Calculated properties

r2SCAN run on TiIrZn2 (Pmmn, no. 59) finished: energy above hull = 5 meV/atom, cohesive energy = 4.22 eV/atom, states at Fermi level = 0.40 per eV per atom, unenhanced Sommerfeld coefficient = 3.80 mJ/(mol K²), density = 10.81 g/cm³, formation energy with spin-orbit coupling = -0.528 eV/atom
r2SCAN run on SrCu2Al (P63/mmc, no. 194) finished: energy above hull = 0.0 meV/atom, cohesive energy = 3.55 eV/atom, states at Fermi level = 0.42 per eV per atom, unenhanced Sommerfeld coefficient = 3.96 mJ/(mol K²), density = 4.74 g/cm³
r2SCAN run on PdInGa4 (I4/mcm, no. 140) finished: energy above hull = 68 meV/atom, cohesive energy = 3.15 eV/atom, states at Fermi level = 0.25 per eV per atom, unenhanced Sommerfeld coefficient = 3.60 mJ/(mol K²), density = 7.46 g/cm³
r2SCAN run on La6Co3In (P21/m) finished: energy above hull = 151 meV/atom, cohesive energy = 4.07 eV/atom, states at Fermi level = 0.73 per eV per atom, unenhanced Sommerfeld coefficient = 17.3 mJ/(mol K²), density = 6.54 g/cm³
r2SCAN+rVV10 run on Zr5Te8 (C2/m, no. 12) finished: energy above hull = 0.0 meV/atom, cohesive energy = 4.92 eV/atom, states at Fermi level = 0.44 per eV per atom, unenhanced Sommerfeld coefficient = 13.5 mJ/(mol K²), density = 6.49 g/cm³, formation energy with spin-orbit coupling = -1.072 eV/atom
r2SCAN run on Hf6PtTe2 (P-62m, no. 189) finished: energy above hull = 45 meV/atom, cohesive energy = 6.00 eV/atom, states at Fermi level = 0.45 per eV per atom, unenhanced Sommerfeld coefficient = 9.45 mJ/(mol K²), density = 13.3 g/cm³, formation energy with spin-orbit coupling = -0.625 eV/atom
r2SCAN run on Sc2Pd3Si4 (Cmce, no. 64) finished: energy above hull = 72 meV/atom, cohesive energy = 5.09 eV/atom, states at Fermi level = 0.42 per eV per atom, unenhanced Sommerfeld coefficient = 8.82 mJ/(mol K²), density = 6.20 g/cm³
r2SCAN run on Sc2PdAg (Fm-3m, no. 225) finished: energy above hull = 13 meV/atom, cohesive energy = 4.33 eV/atom, states at Fermi level = 0.71 per eV per atom, unenhanced Sommerfeld coefficient = 6.72 mJ/(mol K²), density = 6.70 g/cm³
r2SCAN run on Tm2Ru3Ge5 (Ibam, no. 72) finished: energy above hull = 0.0 meV/atom, states at Fermi level = 0.14 per eV per atom, unenhanced Sommerfeld coefficient = 3.4 mJ/(mol K²), density = 9.69 g/cm³
r2SCAN run on Y3ZnAl2 (P-3m1, no. 164) finished: energy above hull = 15 meV/atom, cohesive energy = 3.94 eV/atom, states at Fermi level = 0.47 per eV per atom, unenhanced Sommerfeld coefficient = 6.72 mJ/(mol K²), density = 4.60 g/cm³
r2SCAN run on Sc11Ru4Sn9 (Cmmm, no. 65) finished: energy above hull = 64 meV/atom, cohesive energy = 4.75 eV/atom, states at Fermi level = 0.43 per eV per atom, unenhanced Sommerfeld coefficient = 24.2 mJ/(mol K²), density = 6.60 g/cm³, formation energy with spin-orbit coupling = -0.633 eV/atom
r2SCAN run on Ni8In2P (P4/mmm, no. 123) finished: energy above hull = 31 meV/atom, cohesive energy = 4.35 eV/atom, states at Fermi level = 0.52 per eV per atom, unenhanced Sommerfeld coefficient = 13.5 mJ/(mol K²), density = 8.95 g/cm³
r2SCAN+rVV10 run on La5Sn2Sb2 (Cmce, no. 64) finished: energy above hull = 0.0 meV/atom, cohesive energy = 4.92 eV/atom, states at Fermi level = 0.72 per eV per atom, unenhanced Sommerfeld coefficient = 15.21 mJ/(mol K²), density = 6.58 g/cm³, formation energy with spin-orbit coupling = -1.178 eV/atom
r2SCAN run on MgTi2CoIr2Ga2 (P-4m2) finished: energy above hull = 57 meV/atom, cohesive energy = 5.11 eV/atom, states at Fermi level = 0.45 per eV per atom, unenhanced Sommerfeld coefficient = 8.40 mJ/(mol K²), density = 10.2 g/cm³, formation energy with spin-orbit coupling = -0.641 eV/atom
r2SCAN run on La4Ir2Cu (C2/m, no. 12) finished: energy above hull = 25 meV/atom, cohesive energy = 5.42 eV/atom, states at Fermi level = 0.76 per eV per atom, unenhanced Sommerfeld coefficient = 12.60 mJ/(mol K²), density = 8.21 g/cm³, formation energy with spin-orbit coupling = -0.560 eV/atom
r2SCAN+U run on Ba3NiSn2O9 (P-3m1, no. 164) finished: energy above hull = 117 meV/atom, states at Fermi level = 0.34 per eV per atom, unenhanced Sommerfeld coefficient = 12.0 mJ/(mol K²), density = 6.98 g/cm³, formation energy with spin-orbit coupling = -2.207 eV/atom
r2SCAN run on Zr5Sb3S (P63/mcm) finished: energy above hull = 0.0 meV/atom, cohesive energy = 5.40 eV/atom, states at Fermi level = 0.51 per eV per atom, unenhanced Sommerfeld coefficient = 10.71 mJ/(mol K²), density = 7.50 g/cm³, formation energy with spin-orbit coupling = -1.062 eV/atom
r2SCAN run on Fe13Ge3 (Amm2, no. 38) finished: energy above hull = 57 meV/atom, cohesive energy = 4.53 eV/atom, states at Fermi level = 0.56 per eV per atom, unenhanced Sommerfeld coefficient = 21.1 mJ/(mol K²), density = 8.02 g/cm³
r2SCAN run on Ca2Pd4AuSn3 (P-4m2, no. 115) finished: energy above hull = 63 meV/atom, cohesive energy = 4.03 eV/atom, states at Fermi level = 0.48 per eV per atom, unenhanced Sommerfeld coefficient = 11.2 mJ/(mol K²), density = 8.19 g/cm³, formation energy with spin-orbit coupling = -0.652 eV/atom
r2SCAN run on TiNi12 (I4/mmm, no. 139) finished: energy above hull = 163 meV/atom, cohesive energy = 4.64 eV/atom, states at Fermi level = 1.26 per eV per atom, unenhanced Sommerfeld coefficient = 38.5 mJ/(mol K²), density = 8.57 g/cm³
r2SCAN run on Y3IrSn2 (Pnma, no. 62) finished: energy above hull = 2 meV/atom, cohesive energy = 5.23 eV/atom, states at Fermi level = 0.43 per eV per atom, unenhanced Sommerfeld coefficient = 6.06 mJ/(mol K²), density = 7.36 g/cm³, formation energy with spin-orbit coupling = -0.891 eV/atom
r2SCAN run on BiTh2N2 (I4/mmm, no. 139) finished: energy above hull = 0.0 meV/atom, cohesive energy = 6.47 eV/atom, states at Fermi level = 0.16 per eV per atom, unenhanced Sommerfeld coefficient = 1.85 mJ/(mol K²), density = 9.94 g/cm³, formation energy with spin-orbit coupling = -1.740 eV/atom [measured: density = 10.3 g/cm³ (U2N2Sb type, body-centered tetragonal, X-ray density)]
r2SCAN run on Ca3MgSn (Cmcm, no. 63) finished: energy above hull = 102 meV/atom, cohesive energy = 2.64 eV/atom, states at Fermi level = 0.45 per eV per atom, unenhanced Sommerfeld coefficient = 5.35 mJ/(mol K²), density = 2.87 g/cm³, formation energy with spin-orbit coupling = -0.397 eV/atom
r2SCAN run on La2Rh3CuGa4 (P-4m2, no. 115) finished: energy above hull = 53 meV/atom, cohesive energy = 4.69 eV/atom, states at Fermi level = 0.67 per eV per atom, unenhanced Sommerfeld coefficient = 15.7 mJ/(mol K²), density = 8.22 g/cm³